DFT results

Ir (111) in contact with ThO₂ (110)
functional: r2SCAN+rVV10
remark: this method failed a lab check: a work of adhesion's change between two substrates
work of separation: 1.18 J/m²
work of adhesion (at most twice the metal's surface energy): 1.18 J/m²
contact angle: 127 degrees

rhombohedral Bi₂Au₉Ba [R-3m]
functional: r²SCAN
plasma frequency: 3.43 eV
rms Fermi velocity: 5.53 ×10⁵ m/s
resistivity times mean free path: 24.9 ×10⁻¹⁶ Ω m²
lowest plasma frequency: 3.18 eV
highest plasma frequency: 3.55 eV
resistivity times mean free path along best axis: 23.4 ×10⁻¹⁶ Ω m²

Ca₃AsN (100) with an AlInP₂ (100) [zincblende (110)] overlayer
functional: r2SCAN+rVV10
work of separation: 1.41 J/m²
shortest distance across: 1.84 Å
interface dipole: 3.99 eV

(102) monoclinic Rh₂SiSb surface [P2₁/m]
functional: GGA-PBEsol
surface energy: 1.49 J/m²

trigonal RuAgNaBr₆ [P-31c]
functional: r2SCAN+rVV10
computed band gap: 0.29 eV

Ruddlesden-Popper Al₂La₂SrO₇, Si_Al defect
functional: HSE
remark: further charges may be stable
transition level above valence band (+1/0): 4.35 eV
transition level below conduction band (+1/0): 0.02 eV

tetragonal AlGa₃Au₂ [P-4m2]
functional: r²SCAN
electrons per atom (filled shells, Al 3p): 2.0
band centre from the Fermi level (filled shells, Al 3p): -4.19 eV

tetragonal Re₂VTa₂ [I4mm]
functional: r²SCAN
energy of formation: -0.43 eV per atom

orthorhombic UTeS [Pnma]
functional: r²SCAN
energy of formation: -1.47 eV per atom

trigonal Bi₂Mg₅EuSb₂ [P-3m1]
functional: r2SCAN+rVV10
energy of formation: -0.61 eV per atom

tetragonal Sc₃Se [I-4]
functional: r²SCAN
net moment: 0.15 μB per atom

tetragonal Pt₆HfCr [P4/mmm]
functional: PET-OMat-S (machine-learned potential)
shear modulus (Hill average): 90.06 GPa
Young's modulus (Hill average): 237.3 GPa
elastic constant C11: 295.8 GPa
elastic constant C12: 183.4 GPa
elastic constant C13: 170.8 GPa
elastic constant C33: 307.4 GPa

rhombohedral HgP₂ [R3m], electrons
functional: HSE06 + spin-orbit coupling
highest power factor over relaxation time (with a coefficient of at least 100 microvolt per K, 300 K): 28 ×10¹⁰ W/(m K² s)

Ta3Mo4 [R-3m]
functional: GGA-PBEsol
volume: 16.2 Å³ per atom

rhombohedral platinum(IV) selenide [R-3m]
functional: r2SCAN+rVV10
remark: without LO-TO splitting
top optical phonon: 231 cm⁻¹

tetragonal TiAg₂BeSe₄ [I-4], at 2 gigapascals
functional: HSE
remark: without LO-TO splitting
top optical phonon: 472 cm⁻¹

monoclinic manganese iron cyclotetraphosphate [C2/c], at a temperature of 300 K
functional: r2SCAN+U
lattice thermal conductivity within one 100 nm grain (a): 0.97 W/(m K)
lattice thermal conductivity within one 100 nm grain (b): 1.2 W/(m K)
lattice thermal conductivity within one 100 nm grain (c): 1.1 W/(m K)

orthorhombic Ti₃HfC₂N₂ [Pmmm], -1% (001) biaxial strain
functional: MACE-MPA-0 (machine-learned potential)
energy relative to the unstrained cell: 4.093 meV/atom
mean in-plane stress, positive in tension: -6.391 GPa

non-crystalline C₁₃H₂₀Si₆₇ (ρ = 2.402 g/cm³)
functional: r2SCAN+rVV10
remark: a learned potential made the glass
Young's modulus: 115 GPa
mean coordination: 4.03
mean bond length: 2.230 Å
formation energy: 0.218 eV/atom
pressure: 3.8 GPa

tetragonal gallium sesquiselenide [I4₁md], at a temperature of 600 K
functional: r2SCAN+rVV10
lattice thermal conductivity within one 100 nm grain (a): 0.96 W/(m K)
lattice thermal conductivity within one 100 nm grain (b): 0.96 W/(m K)
lattice thermal conductivity within one 100 nm grain (c): 0.71 W/(m K)

γ′-Co₃Ti
functional: LDA
remark: without LO-TO splitting
top optical phonon: 303 cm⁻¹

TlSrSeCl [R3m]
functional: r2SCAN+rVV10
energy above hull: 47 meV/atom
cohesive energy: 3.89 eV/atom
density: 5.27 g/cm³
formation energy with spin-orbit coupling: -1.776 eV/atom

rhombohedral zirconium disulphide [R-3m], sheet, 1-layer slab
functional: LDA
cleavage energy: 0.26 J/m²

monazite-type calcium selenate [P2₁/c], ion: Mn2+, site: Ca
functional: r2SCAN+U, scaled to measurement
energy of Mn²⁺'s emission from r2SCAN+U: 2.07 eV